First-principles data

r2SCAN predicts that LaZn5 (P6/mmm) has a mass density of 7.22 g cm⁻³, an energy relative to competing phases of 1 meV per atom, a cohesive energy per atom of 2.23 eV per atom and an electronic density of states at the Fermi level N(EF) of 0.34 per eV per atom.
PBE gives LiZn2Al (Fm-3m) a mass density of 4.52 g cm⁻³, an energy relative to competing phases of 6 meV per atom, a cohesive energy per atom of 1.95 eV per atom and an electronic density of states at the Fermi level N(EF) of 0.25 per eV per atom.
r2SCAN predicts that orthorhombic ordered Mg0.125Hg0.625Cd0.25 (Amm2) (spin-restricted) has a mass density of 11.21 g cm⁻³, a cohesive energy per atom of 0.79 eV per atom and an electronic density of states at the Fermi level N(EF) of 0.317 per eV per atom.
r2SCAN gives monoclinic KYb(CO3)2 (C2/c) a mass density of 4.35 g cm⁻³, an energy relative to competing phases of -103 meV per atom and a cohesive energy per atom of 5.71 eV per atom.
r2SCANh gives hexagonal YPtAs (P63/mmc) a mass density of 9.92 g cm⁻³.
r2SCAN gives cubic GdAu6Cd (Fm-3m) a mass density of 15.71 g cm⁻³, an energy relative to competing phases of 128 meV per atom, a cohesive energy per atom of 3.51 eV per atom and an electronic density of states at the Fermi level N(EF) of 0.44 per eV per atom.
r2SCAN predicts that monoclinic Li6O2(O2) (C2/m) has a mass density of 2.11 g cm⁻³, an energy relative to competing phases of 21 meV per atom and a cohesive energy per atom of 3.86 eV per atom.
r2SCAN predicts that monoclinic Li3(N3)Cl2 (C2/m) has a mass density of 1.97 g cm⁻³ and an energy relative to competing phases of 36 meV per atom.
r2SCAN predicts that trigonal Li3CeSb2 (P-3m1) has a mass density of 4.90 g cm⁻³, an energy relative to competing phases of -32 meV per atom and a cohesive energy per atom of 3.30 eV per atom.
r2SCAN predicts that Nd2Ge2O7 (P21/c) has a mass density of 6.22 g cm⁻³ and an energy relative to competing phases of 15 meV per atom. Experiment gives Nd2Ge2O7 (phase not stated) a density of 6.16 g/cm³.
r2SCAN predicts that tetragonal Co2Pt8Ge (P4/mmm) has a mass density of 17.44 g cm⁻³ and a cohesive energy per atom of 5.50 eV per atom.
PBEsol gives trigonal Cu3Co2Ni (P-3m1) a mass density of 9.347 g cm⁻³, a mean NN distance of 2.397 Å, a lattice constant a of 3.947 Å, a c of 4.835 Å and an average distance from the Cu site to its 8 nearest neighbors of 2.418 Å.
r2SCAN gives monoclinic K2SrZn2O4 (C2/m) a mass density of 3.95 g cm⁻³, an energy relative to competing phases of 9 meV per atom and a cohesive energy per atom of 3.83 eV per atom.
r2SCAN predicts that orthorhombic IrCuAl2 (Cmme) has a mass density of 9.68 g cm⁻³, an energy relative to competing phases of -40 meV per atom, a cohesive energy per atom of 5.27 eV per atom and an electronic density of states at the Fermi level N(EF) of 0.08 per eV per atom.
PBE predicts that cubic Hg3Te2Cl2 (I213) has a mass density of 6.80 g cm⁻³, an energy relative to competing phases of -27 meV per atom and a cohesive energy per atom of 1.61 eV per atom. As measured, it has a density of 7.12 g/cm³ (powder).
r2SCAN+rVV10 predicts that orthorhombic Cs2NaBr3 (Pmmm) has a mass density of 3.88 g cm⁻³, an energy relative to competing phases of 66 meV per atom and a cohesive energy per atom of 3.10 eV per atom.
PBEsol predicts that orthorhombic LiCaGa (Pnma) has a mass density of 2.94 g cm⁻³ and an electronic density of states at the Fermi level N(EF) of 0.56 per eV per atom.
r2SCAN predicts that SrCaMo2O6 (Pmc21) has a mass density of 5.63 g cm⁻³, an energy relative to competing phases of 39 meV per atom, a cohesive energy per atom of 5.83 eV per atom and an electronic density of states at the Fermi level N(EF) of 0.32 per eV per atom.
r2SCAN+rVV10 gives monoclinic Na2RuNbO6 (P21/c) a mass density of 5.04 g cm⁻³, an energy relative to competing phases of 10 meV per atom and a cohesive energy per atom of 5.38 eV per atom.
r2SCAN predicts that tetragonal OsAl2 (I4/mmm) has a mass density of 9.79 g cm⁻³ and a cohesive energy per atom of 5.73 eV per atom.
PBE predicts that tetragonal La3Al4B12 (P4/mmm) has a mass density of 4.38 g cm⁻³, an energy relative to competing phases of 61 meV per atom, a cohesive energy per atom of 5.79 eV per atom and an electronic density of states at the Fermi level N(EF) of 0.28 per eV per atom.
PBE predicts that NaCl-type uranium nitride (spin-restricted) has a mass density of 14.62 g cm⁻³, a cohesive energy per atom of 7.02 eV per atom and an electronic density of states at the Fermi level N(EF) of 3.43 per eV per atom. Experimentally, UN (cubic, Fm-3m) has a cohesive energy of 6.68 eV per atom (atomization enthalpy at 298 K, thermochemical cycle). Experimentally, UN (rock-salt (B1), Fm-3m) has a density of 14.32 g/cm³ (X-ray density).
r2SCAN predicts that hexagonal Li4HgAs2 (P63/mmc) has a mass density of 4.30 g cm⁻³, an energy relative to competing phases of 3 meV per atom and a cohesive energy per atom of 2.42 eV per atom.
r2SCAN predicts that monoclinic Lu2Hf4O11 (Cm) has a mass density of 10.21 g cm⁻³, an energy relative to competing phases of 66 meV per atom and a cohesive energy per atom of 7.61 eV per atom.